Computed values

r2SCAN+rVV10 with HSE06 band edges predicts that GeSe(100) [Pnma] covered by Al(110) [Fm-3m], fit 2 (remark: this method failed a lab check: a barrier's change between two metals on one substrate) has an electron barrier height of 0.677 eV and a hole barrier height of 0.654 eV.
r2SCAN+rVV10 with HSE06 band edges gives Sb(0001) on CeO2(111) an electron barrier height of 0.929 eV.
r2SCAN with hybrid band edges gives a-Pr0.9Sc0.1O1.5 deposited on 1L MoS2 (remark: a learned potential made the glass; this method failed its lab check; 4f levels left out) a conduction band offset ΔE_c (positive if lower in the semiconductor) of 3.476 eV and a valence band offset ΔE_v (positive if lower in the insulator) of -0.607 eV.
r2SCAN+rVV10 with HSE06 band edges predicts that GaS(0001) [P6_3/mmc] covered by W(111) [Pm-3n] (remark: this method failed a lab check: a barrier's change between two metals on one substrate) has an electron barrier height of 0.52 eV and a hole barrier height of 1.75 eV.
r2SCAN with HSE06 band edges predicts that W on c-BN(001) (remark: this method failed its lab check) has an electron barrier height of 3.20 eV and a hole barrier height of 2.58 eV.
r2SCAN+rVV10 with HSE06 band edges predicts that P6/mmm LaGa2(10-11) on F-43m BN(110) (remark: this method failed a lab check: a barrier's change between two metals on one substrate) has an electron barrier height of 2.29 eV and a hole barrier height of 3.50 eV.
r2SCAN with hybrid band edges gives a-Al0.8Sm0.2O1.09N0.27 deposited on GaN (remark: a learned potential made the glass; this method failed a lab check: barrier for electrons; 4f levels left out) a conduction band offset ΔE_c (positive if lower in the semiconductor) of 1.84 eV.
r2SCAN+rVV10 with HSE06 band edges gives Cmcm LaRh(111) on R3m GeTe(11-20) (remark: this method failed a lab check: a barrier's change between two metals on one substrate) an electron barrier height of 0.71 eV.
r2SCAN+rVV10 with HSE06 band edges predicts that NaYS2(0001) [R-3m] covered by Au(111) [Fm-3m] (remark: this method failed a lab check: a barrier's change between two metals on one substrate) has an electron barrier height of 2.58 eV and a hole barrier height of 0.597 eV.
r2SCAN+rVV10 with HSE06 band edges gives CsS(011) [Immm] covered by ZrS(001) [P4/nmm] (remark: this method failed a lab check: a barrier's change between two metals on one substrate) an electron barrier height of 1.91 eV and a hole barrier height of 0.79 eV.
r2SCAN with HSE06 band edges predicts that the Pt–AlGaSb2(001) interface (remark: this method failed a lab check: a barrier's change between two contacts on one III–V crystal; this method failed a lab check: a barrier's change between two nitrides or other such compounds on Si or Ge) has an electron barrier height of 0.620 eV and a hole barrier height of 0.228 eV.
r2SCAN+rVV10 with HSE06 band edges gives MgGeN2(010) [Pna2_1] covered by Ti5Te4(110) [I4/m] (remark: this method failed a lab check: a barrier's change between two metals on one substrate) an electron barrier height of 1.78 eV and a hole barrier height of 2.38 eV.
r2SCAN with hybrid band edges predicts that a-Sc0.6Ti0.4O1.7 deposited on 4H-SiC (remark: a learned potential made the glass; this method failed a lab check: barrier for electrons) has a conduction band offset ΔE_c (positive if lower in the semiconductor) of -0.253 eV.
r2SCAN with HSE06 band edges predicts that the Dy–SiGe(001) interface (remark: 4f levels left out) has an electron barrier height of 0.299 eV and a hole barrier height of 0.736 eV.
r2SCAN+rVV10 with HSE06 band edges predicts that ZnSe(110) [F-43m] covered by NbSe3(001) [P2_1/m] (remark: this method failed a lab check: a barrier's change between two metals on one substrate) has an electron barrier height of 1.38 eV and a hole barrier height of 0.960 eV.
r2SCAN with hybrid band edges predicts that a-Sc0.8Pr0.2O1.5 deposited on GaN (remark: a learned potential made the glass; this method failed a lab check: barrier for electrons; 4f levels left out) has a conduction band offset ΔE_c (positive if lower in the semiconductor) of 1.66 eV.